DFT results

- SrLaAuGe (F-43m): r2SCAN meta-GGA color coordinate L* 81, color coordinate a* -5, CIE b* -2, metric chroma C*ab 6
- K3Cu2ZnF9 (P-3m1): r2SCAN meta-GGA net magnetization 0.13 μ_B/atom
- Ca3Ga3Si2SbO14 (P321, no. 150): WC computed smallest direct gap 3.773 eV
- YOI/PdS2 van der Waals heterostructure: HSE06 with r2SCAN's spin-orbit shift computed bandgap of PdS2 2.21 eV, computed bandgap of YOI 4.44 eV
- rock salt YN, uniaxial strain ε = +0.75% along [001]: HSE06 hybrid DFT calculated density 5.851 g/cm^3, average distance from each atom to its closest neighbor 2.437 Å, d_min(N–first shell) 2.437 Å, first-shell N bond distance (max.) 2.459 Å, average Poisson strain -0.157 %; vs expt.: unstrained YN (Fm-3m): density 5.887 g/cm³ (X-ray)
- Y2MoO2 (I4/mmm, no. 139): SevenNet-0 (machine-learned potential) average volume per atom 20.0 Å3/atom
- Ba2CuWO6 (I4/mmm): r2SCAN meta-GGA n-type DOS effective mass 8.7 m₀, NC (300 K) 6.4e+20 cm⁻³, energy of the next same-spin conduction band above the lowest conduction band 1.56 eV, hole effective mass 1.9 m₀, valence band DOS mass 7.6 m₀, valence band effective density of states Nv at 300 K 5.2e+20 cm⁻³
- Zr2MoAu (P4/mmm, no. 123): DFT (PBEsol) bulk modulus B 155 GPa
- ordered CuGa0.5Al0.5SeS (C2, no. 5), selenium vacancy defect (VSe): r2SCAN with HSE06 band edges (2+/0) charge transition level above the VBM 0.40 eV, (2+/0) charge transition level below the CBM 1.77 eV, (0/−) charge transition level above the VBM 1.49 eV, (0/−) charge transition level below the CBM 0.68 eV, (−/2−) charge transition level above the VBM 1.98 eV, (−/2−) charge transition level below the CBM 0.19 eV
- SrLaAlO4 (I4mm, no. 107): r2SCAN meta-GGA (remark: doubtful) reciprocal of the direction-averaged inverse hole effective mass 1.767 m₀
- HfNbC (Pmn21, no. 31): r2SCAN meta-GGA optical dielectric constant (real part, 633 nm) 4.3, ε″(633 nm) 17
- Th2Ga (I4/mcm, no. 140): r2SCAN meta-GGA number of 6d electrons per thorium atom in filled states 2.9, Th 6d-band center vs. EF (occupied states) -1.35 eV, number of 5f electrons per thorium atom in filled states 0.4, Th 5f-band center vs. EF (occupied states) -0.90 eV, number of 4s electrons per gallium atom in filled states 1.1, Ga 4s-band center vs. EF (occupied states) -6.05 eV
- MoWCoNi (P4/nmm), 1 + 1 superlattice: DFT-LDA (remark: doubtful) E_f -0.01 eV atom⁻¹
- C4H7InO5 (Cmcm, no. 63), n-type carriers: r2SCAN+SOC Seebeck coefficient S at T = 600 K and doping concentration 1e+18 cm⁻³ -557 μV/K, Seebeck coefficient S at T = 600 K and doping concentration 1e+19 cm⁻³ -360 μV/K, Seebeck coefficient S at T = 600 K and doping concentration 1e+20 cm⁻³ -174 μV/K, Seebeck coefficient S at T = 600 K and doping concentration 1e+21 cm⁻³ -47 μV/K
- PrAu3Al7 (R-3c, no. 167): r2SCAN meta-GGA intrinsic resistivity at 300 K 17.0 μΩ-cm
- CaCu2O4 (I41/a, no. 88): r2SCAN+SOC (remark: The undoped crystal's own electrons and holes change the coefficient by 10 μV/K or more up to 10¹⁸ per cm³ at 600 K and up to 10¹⁹ at 900 K, and the second set's often at heavier doping and lower temperature too. Those values, of which some even have their sign reversed, hang on the gap, and on giving electrons and holes the same relaxation time. r2SCAN usually makes a gap too narrow; The holes are so heavy that they may hop rather than move in bands, which the calculation assumes) intrinsic Seebeck coefficient along the a axis at 600 K -448 μV/K, intrinsic Seebeck coefficient along the a axis at 900 K -327 μV/K, intrinsic Seebeck coefficient along the c axis at 600 K -464 μV/K, intrinsic Seebeck coefficient along the c axis at 900 K -360 μV/K
- PbO (Pmn21): r2SCAN meta-GGA powder SHG coefficient 6.64 pm/V, max. d_SHG (all polarizations parallel) 12.0 pm/V, Miller's ratio 0.037 pm/V
- NaBiSeTe (R3m): DFT (PBEsol) softest optical mode frequency at q = 0 (negative if unstable) 77.98 cm-1, direction-averaged optical dielectric constant 12.57, long-wavelength index of refraction (isotropic average) 3.545
- ordered K0.5Na0.5AuTe (P-3m1, no. 164): HSE06 hybrid DFT computed Eg 0.00 eV
- Ba2Pd (Pnma, no. 62): r2SCAN meta-GGA Ba 5d PDOS at EF (states/eV/Ba atom) 0.86, Pd 4d PDOS at EF (states/eV/Pd atom) 0.10
- LiHoO2 (P21/c, no. 14): r2SCAN shifted to the HSE06 gap (remark: 4f levels left out) lowest photon energy with direct absorption coefficient α_dir ≥ 1 μm⁻¹ 5.89 eV, computed absorption onset relative to the band gap 0.19 eV, lowest photon energy with direct absorption coefficient α_dir ≥ 10 μm⁻¹ 6.77 eV, absorption coefficient at 589 nm from direct transitions 0.00 per μm, ideal solar cell efficiency η (thickness L = 0.5 μm, direct absorption) 0.0 %
- TiN(001) deposited on HfN(001) (rock salt type): r2SCAN+rVV10 W_sep 1.61 J m-2, work of adhesion (capped at twice the metal surface energy) 1.61 J m-2, equilibrium contact angle 95.7 deg, equilibrium interfacial distance d0 2.49 Å
- La3CSb (Pm-3m, no. 221): r2SCAN+rVV10 400–700 nm absorption cross section per volume of a sphere in water in the small-particle limit 14 μm²/μm³, 700–1350 nm absorption cross section per volume of a sphere in water in the small-particle limit 14 μm²/μm³
- CaPtSi3 (I4mm): r2SCAN meta-GGA Fermi-level density of states g(EF) in the presence of SOC 0.26 per eV per atom, cohesive energy per atom with spin-orbit coupling (SOC) 4.92 eV atom⁻¹
- Sr3SbBO3 (P63/mmc, no. 194), boron vacancy defect (VB): r2SCAN with HSE06 band edges number of singly occupied orbitals in the 0 charge state 3, number of singly occupied orbitals in the -1 charge state 2, number of singly occupied orbitals in the -2 charge state 1, number of singly occupied orbitals in the -3 charge state 0.00
- Cu3Au-type MnPt3: r2SCAN meta-GGA αV/3 at 300 K 9.9 10⁻⁶/K, mean coefficient of linear thermal expansion from 300 to 1000 K 10.4 10⁻⁶/K, coefficient of thermal expansion at 300 K in the full quasiharmonic approximation 10.6 10⁻⁶/K, electronic contribution to the thermal expansion coefficient 0.2 10⁻⁶/K, thermodynamic Gruneisen parameter (300 K) 2.45, thermal pressure coefficient γV at 300 K 6.6 MPa/K
- La2CuAl6Si4 (R-3m, no. 166), (10-11) facet, 10.8 Å slab: HSE06 hybrid DFT vacuum work function 3.51 eV
- CoCrN2 (I-42d, no. 122): r2SCAN meta-GGA bulk modulus B 193 GPa
- TaNb14Au (P4/mmm): r2SCAN meta-GGA computed Eg 0.00 eV
- ZrNi6Al (P4/mmm, no. 123), biaxial ε∥ = -1.5%, (110) plane: MACE-MPA-0 (machine-learned potential) softest optical mode frequency at q = 0 (negative if unstable) 126.6 cm-1
- C16H24B2P2 (P-1, no. 2), P = 0.5 GPa: mBEEF conduction-band effective mass 2.24 m₀
- Sn2Cd3Se4Te (Imm2): r2SCAN meta-GGA average volume per atom 33.4 Å3/atom